{"formula": "AlCuAg₂Sc₄", "sg": "R3̄m", "xc": "HSE06", "near-Fermi-level density of states (DOS, window half-width ≈ 0.2 eV) [states/eV per atom]": 0.550}